First-principles data

Compound & Symmetry & Method & Result \\
\hline
monoclinic Ga$_{4}$Zn$_{7}$Ca$_{3}$ & C2/m & r2SCAN meta-GGA & permittivity at 633 nm (ε1) -11; permittivity at 633 nm (ε2) 25 \\
tetragonal ZnAgPO$_{4}$ & I$\bar{4}$ & DFT (PBEsol) & lowest optical phonon at the zone centre (negative if imaginary) 70.15 cm⁻¹; mean electronic relative permittivity 3.155; long-wavelength refractive index (mean over directions) 1.776; birefringence (extraordinary less ordinary index) -0.011 \\